## PtAg$_{2}$, slab model of the (10$\bar{1}$1) surface, about 11 Å thick ({511} on the underlying cubic axes), with Au for the outermost Ag
GGA-PBEsol results
work function: 5.25 eV

## Co$_{2}$AsTe$_{2}$, two-dimensional structure, two layers, parallel, Te over Co
rVV10 results
work function: 4.76 eV

## WCrO4 (Cmmm), (010) surface, 10.0 Å film
HSE03 results
remark: not the ground state; doubtful: this k-mesh is coarse for a metal
work function: 4.59 eV

## hexagonal DyAlB$_{4}$ (P6/mmm), (10$\bar{1}$2) facet
r²SCAN results
work function: 3.76 eV

## Nb6Co16Si7 (Fm-3m), (111) surface, ending in 3 Nb over 3 Co
r²SCAN results
work function: 4.53 eV

## rhombohedral perovskite LaCuO$_{3}$, (10$\bar{1}$4) facet, top layer O, then LaCuO
r²SCAN results
work function: 5.78 eV

## C16 Zr$_{2}$Ni (I4/mcm), (110) facet, top layer 2 Zr, then Zr
r²SCAN results
work function: 3.41 eV

## tetragonal La$_{4}$Sb$_{2}$O (I4/mmm), (001) facet
r2SCAN+rVV10 results
work function: 2.11 eV

## BaSr (I41/amd), (110) surface, 10.1 Å film
N12-SX results
work function: 2.28 eV

## orthorhombic MnGa (Pmma), (011) facet
r²SCAN results
work function: 4.45 eV

## HfGa2-type TiAl$_{2}$, (118) facet
r²SCAN results
work function: 4.34 eV

## tetragonal Mn$_{3}$FeCo$_{4}$ (P4/mmm), (101) facet, top layer Co, then Fe
r²SCAN results
work function: 4.01 eV

## Fe4Ga (I4/m), (121) surface, ending in Fe4Ga over Fe4Ga
r²SCAN results
work function: 4.76 eV

## triclinic Ti$_{8}$GeSi$_{7}$ (P$\bar{1}$), (1$\bar{1}$1) facet, top layer 4 Si, then 4 Ti
r²SCAN results
work function: 4.42 eV

## tetragonal Rh$_{4}$Ni$_{3}$Ge (I4/mmm), (100) facet, 5.7 Å film
HSE results
remark: doubtful
work function: 4.74 eV

## Ac3O4 (P-3m1), (01-16) surface
r²SCAN results
work function: 2.41 eV

## ScNiGa2 (Cmcm), (021) surface, ending in Sc over Ga
r²SCAN results
work function: 3.93 eV

## tetragonal LaIrSbO (P4/nmm), (100) facet, 8.4 Å film
LDA results
work function: 3.78 eV

## hexagonal Sc$_{2}$Mn$_{3}$Fe (P6$_{3}$/mmc), (11$\bar{2}$0) facet
GGA-PBEsol results
work function: 3.66 eV

## thiospinel CuIr$_{2}$S$_{4}$ (Fd$\bar{3}$m), (111) facet, top layer Cu, then 3 S
r²SCAN results
work function: 5.62 eV

## tetragonal FeIr$_{8}$ (I4/mmm), (110) facet, 11.4 Å film
GGA-PBEsol results
work function: 5.56 eV

## Hf2GaN (R-3m), (10-11) surface, ending in Hf over N
r²SCAN results
work function: 4.05 eV

## NaBaPd (Pnma), (102) surface
r²SCAN results
work function: 2.33 eV

## W3B2 (P4/mbm), (110) surface, ending in half a plane of B over W2B2
r²SCAN results
work function: 4.99 eV

## orthorhombic Sc$_{3}$Ni$_{4}$Ge$_{4}$ (Immm), (121) facet, no spin
r²SCAN results
work function: 4.24 eV

## monoclinic MnTa$_{2}$Se$_{4}$ (C2/m), (001) facet, top layer Se, then Mn and Ta
r²SCAN results
work function: 4.20 eV

## hexagonal Co$_{3}$N (P6$_{3}$22), (10$\bar{1}$0) facet, top layer Co$_{2}$N, then 2 Co
r²SCAN results
work function: 4.42 eV

## orthorhombic MnRhGe (Ima2), (011) facet, top layer half a plane of Mn, then 2 Ge
r²SCAN results
work function: 4.52 eV

## V3SiC (Cmcm), (001) surface, ending in V over C
r²SCAN results
work function: 4.11 eV

## KCu2S3 (Cmcm), (131) surface
r²SCAN results
work function: 4.68 eV

## Hf3PtS4Te4 (P2/m), sheet, 1 layer
r2SCAN+D3(BJ)-ATM results
work function: 4.97 eV

## B2 NiSi (Pm$\bar{3}$m), (100) facet, top layer half a plane of Ni, then Si
r²SCAN results
work function: 4.98 eV
measured: NiSi (Pnma): work function 4.84 eV (approximate value)